Simulation summary

We ran DFT-r2SCAN on SrCaMgGa [#216] and found that its DOS at EF is 0.57 per eV per atom. When Tl₂InNpI₆ [#146] is calculated with r2SCAN+U, the average Bader volume of Tl is 35.3 Å3, the average Bader volume of In is 33.2 Å3, the average Bader volume of Np is 23.9 Å3 and the average Bader volume of I is 54.2 Å3. We ran DFT-r2SCAN on Hf₄AgAu [#123] and found that its resistivity × MFP, worst axis is 31.1 ×10⁻¹⁶ Ω m². We ran DD-r2SCANH with spin-orbit coupling on Y₃ScO₆ [#148] and found that its calculated bandgap energy is 7.33 eV. We ran DFT-r2SCAN on Cm₃Si₂S₈I [#15] and found that its net magnetisation is 7 μB per formula unit and its net magnetization is 0.25 T. We ran DFT-HSE06 on Ba2TiTaO6 [Immm] and found that its calculated direct band gap is 1.45 eV and its calculated band gap with SOC is 1.27 eV. We ran DFT-r2SCAN on Ca2MgZn4Ge3 [P-4m2] and found that its V/N is 19.3 Å³/atom. We ran DFT-r2SCAN on Pd₅Se [#65] and found that its Drude plasma energy ħΩ_p is 4.34 eV, its rms Fermi velocity ⟨v_F²⟩^(1/2) is 3.79 ×10⁵ m/s, its resistivity–mean free path product (ρλ) is 10.6 ×10⁻¹⁶ Ω m², its minimum plasma frequency is 3.94 eV, its largest principal plasma frequency is 4.68 eV and its ρ × λ (best axis) is 9.69 ×10⁻¹⁶ Ω m². We ran DFT-r2SCAN on Ca12Ag6Sn [Im-3] and found that its imaginary part of the dielectric constant due to interband transitions at 3 eV is 4.3 and its imaginary part of the dielectric constant due to interband transitions at 5 eV is 2.8. We ran DFT-r2SCAN on BaCaMg [#107] (-1% biaxial strain in the (110) plane) and found that its calculated bandgap energy is 0.00 eV. When YAu4GaAl2 [R-3m] is calculated with DFT-r2SCAN, the Y 4d projected DOS at the Fermi level (states/eV per Y atom) is 0.49, the Au 5d projected DOS at the Fermi level (states/eV per Au atom) is 0.067, the Ga 4s projected DOS at the Fermi level (states/eV per Ga atom) is 0.061, the Ga 4p projected DOS at the Fermi level (states/eV per Ga atom) is 0.30 and the Al 3p projected DOS at the Fermi level (states/eV per Al atom) is 0.36. We ran SOGGA11 on neutral Bi_{Te} (site 3 of 3) in Sn₄BiTe₅ [#166] (30-atom cell, from the pure elements) (remark: doubtful: it includes the strain energy of another functional's geometry) and found that its formation energy is 0.40 eV. We ran r2SCAN+rVV10 on cubic RhSi(100) on a hexagonal Pt₂B(0001) substrate and found that its work of separation (WoS) is 3.23 J/m^2, its shortest interfacial contact distance is 2.32 Å and its contact potential Vc is -0.87 eV. When La₆Pd₂Au [#71] is calculated with DFT-r2SCAN, the V/N is 30.0 Å³/atom. We ran r2SCAN+U on YCoW₂O₈ [#3] and found that its formation energy from the elements is -2.44 eV per atom. We ran r2SCAN+rVV10 on amorphous Ge25As14Te33Se28 (remark: a learned potential made the glass; this method failed its lab check; its conductivities tend to be low) and found that its Allen–Feldman thermal conductivity κAF at 300 K is 0.132 W m-1 K-1 and its thermal diffusivity (300 K) is 0.107 mm²/s. When MnAl₂Sb₂(PO₄)₆ [#148] is calculated with r2SCAN+U and HSE06, the frequency of the highest polar LO mode is 1347 cm-1. When LaY₂Mg₃Rh₂Pt [#38] is calculated with DFT-r2SCAN, the G-modulus is 30.3 GPa, the Young's modulus of elasticity is 80.8 GPa, the Poisson's ratio σ is 0.34, the volumetric mass density is 6.80 g/cc, the bulk modulus of elasticity is 81.8 GPa and the A^U is 0.44. We ran DFT-r2SCAN on BaNbS₃ [#194] (remark: metallic, and in good metals electrons carry most of the heat) and found that its Pugh's ratio B/G is 4.09, its longitudinal acoustic velocity is 3.92 km/s, its speed of sound (transverse waves) is 1.69 km/s, its average sound velocity is 1.90 km/s, its T_Debye is 197 K and its minimum lattice thermal conductivity κ_min is 0.49 W m-1 K-1. When GaGe₃N₅ [#6] is calculated with DFT-r2SCAN, the volumetric mass density is 5.46 g/cc, the energy above the convex hull of competing phases is 41 meV atom⁻¹ and the cohesive energy (E_coh) is 4.50 eV per atom. When SiSeS [#154] is calculated with DFT-r2SCAN, the V/N is 39.4 Å³/atom. When V₅W₅Si₆ [#38] is calculated with DFT-r2SCAN, the DOS at EF is 0.66 per eV per atom. When Sb_{Se} in CdZn₅SeTe₅ [#156] (1 in 4) is calculated with DFT-HSE06 (remark: doubtful), the calculated widest band gap in the vicinity of the Fermi level is 1.633 eV, the total magnetic moment per cell is 0.000 μB and the largest on-site spin moment is 0.000 μB. When Acᵢ in AcCl₃ [#176] (in the growth that favours it most) is calculated with r2SCAN+rVV10 with HSE06 band edges, the defect formation energy of the +3 charge state for EF at the valence band edge is -13.49 eV, the defect formation energy of the +2 charge state for EF at the valence band edge is -8.42 eV, the defect formation energy of the +1 charge state for EF at the valence band edge is -3.20 eV, the defect formation energy of the 0 charge state for EF at the valence band edge is 2.69 eV and the defect formation energy of the -1 charge state for EF at the valence band edge is 8.92 eV.